Simulation summary

[r2SCAN+rVV10] Fm-3m CaF2(110) on Pnma Bi2S3(100): work of separation = 0.355 J/m², shortest distance across = 2.75 Å, interface dipole = -0.941 eV
[r2SCAN] Cu2Zn7 [No. 162]: plasma frequency = 8.56 eV, rms Fermi velocity = 12.1 ×10⁵ m/s, resistivity times mean free path = 9.04 ×10⁻¹⁶ Ω m², lowest plasma frequency = 8.55 eV, highest plasma frequency = 8.57 eV, resistivity times mean free path along best axis = 8.89 ×10⁻¹⁶ Ω m²
[r2SCAN+U shifted to the HSE06 gap] V4O5(PO4)2 [P1]: refractive index at long wavelengths = 2.16, electronic permittivity = 4.67, refractive index at 589 nm = 2.29, birefringence at long wavelengths = 0.123, birefringence at 589 nm = 0.162, onset of direct absorption at 1 per μm = 2.73 eV
[HSE06+SOC] monoclinic GeAs [No. 12], holes: Seebeck coefficient at 900 K (doping 1e+18 per cm³) = 513 μV/K, Seebeck coefficient at 900 K (doping 1e+19 per cm³) = 394 μV/K, Seebeck coefficient at 900 K (doping 1e+20 per cm³) = 200 μV/K, Seebeck coefficient at 900 K (doping 1e+21 per cm³) = 57 μV/K
[r2SCAN] Ca3Pd8Pt [R-3m]: states at Fermi level with spin-orbit coupling = 0.67 per eV per atom
[r2SCAN+rVV10] KCuThSeS2 [No. 63]: formation energy = -1.63 eV/atom
[r2SCAN] Mg4Ag2Zn3 [No. 164]: bulk modulus = 63 GPa
[r2SCAN] Ba2SrZn2 [No. 127]: formation energy = -0.10 eV/atom
[r2SCAN] Ti6Pd5Au [No. 71] (remark: metallic, and in good metals electrons carry most of the heat): bulk over shear modulus = 2.53, longitudinal sound speed = 5.26 km/s, transverse sound speed = 2.68 km/s, mean sound speed = 3.00 km/s, Debye temperature = 357 K, minimum lattice thermal conductivity = 0.94 W/(m K)
[r2SCAN] Tl2B12H12 [No. 202]: formation energy = -0.24 eV/atom
[r2SCAN] Ca4PdIn3 [No. 123]: absorption of a small sphere in water (400 to 700 nm) = 31 μm²/μm³, absorption of a small sphere in water (700 to 1350 nm) = 5.6 μm²/μm³
[MS-B86bl] YAuSTe [No. 166], at the lattice parameters of LaAuSTe: density of states within about 0.2 eV of the Fermi level = 0.029 states/eV per atom
[r2SCAN] BaNiPu2S4 [Cmcm]: nearest neighbours (Ni–S) = 2.26 Å, nearest neighbours (Pu–S) = 2.71 Å, nearest neighbours (Ba–S) = 3.11 Å
[r2SCAN+SOC] TiPdGe [Pnma], electrons (remark: The undoped crystal's own electrons and holes change the coefficient by 10 μV/K or more up to 10²⁰ per cm³ at 300 K, up to 10²¹ at 600 K and up to 10²¹ at 900 K, and the second set's often at heavier doping and lower temperature too. Those values, of which some even have their sign reversed, hang on the overlap, and on giving electrons and holes the same relaxation time. HSE06 gives these bands no gap): Seebeck coefficient at 600 K (doping 1e+18 per cm³) = 18 μV/K, Seebeck coefficient at 600 K (doping 1e+19 per cm³) = 16 μV/K, Seebeck coefficient at 600 K (doping 1e+20 per cm³) = 3 μV/K, Seebeck coefficient at 600 K (doping 1e+21 per cm³) = -66 μV/K
[r2SCAN+rVV10 shifted to the HSE06 gap] K2CeSe3 [No. 12]: theoretical onset above band gap = 0.09 eV, onset of direct absorption at 10 per μm = 2.22 eV, direct absorption at 589 nm = 0.30 per μm, efficiency of an ideal solar cell 0.5 μm thick by direct absorption = 19.1 %
[r2SCAN] La4O4SeS2 [Amm2], at 600 K: lattice thermal conductivity (a) = 3.6 W/(m K), lattice thermal conductivity (b) = 3.9 W/(m K), lattice thermal conductivity (c) = 1.9 W/(m K)
[r2SCAN] CuPd3F9 [No. 9]: mean electron effective mass = 39.00 m_e
[r2SCAN+rVV10] InTiTe2 [No. 164]: states at Fermi level with spin-orbit coupling = 0.37 per eV per atom
[r2SCAN] Sc2(SeO3)3 [No. 176], evaluated at temperature T = 300 K: isochoric heat capacity = 1.97 MJ/(m³ K)
[r2SCAN+rVV10] BaSiP2 [No. 15], evaluated at temperature T = 300 K: frequency below which heat is carried (50%) = 39 cm-1, frequency below which heat is carried (90%) = 348 cm-1
[r2SCAN+rVV10 with HSE06 band edges] K3NbSe4 [No. 62], hafnium replacing niobium (remark: further charges may be stable): transition level above valence band (0/-1) = 0.83 eV, transition level below conduction band (0/-1) = 1.83 eV
[r2SCAN+rVV10] C9H9FN2O [P-1]: bulk over shear modulus = 2.08, longitudinal sound speed = 4.13 km/s, transverse sound speed = 2.24 km/s, mean sound speed = 2.50 km/s, Debye temperature = 357 K, minimum lattice thermal conductivity = 1.1 W/(m K)
[r2SCAN] AgNi8In3 [No. 160], +1.5% biaxial strain in (10-10), no Poisson relaxation: mean distance to the nearest neighbour = 2.547 Å, shortest distance from Ni to its first shell of neighbours = 2.412 Å, longest distance from Ni to its first shell of neighbours = 2.472 Å
[r2SCAN] amorphous Fe68Co11B21 (at.%) (remark: a learned potential made the glass): density = 7.44 g/cm³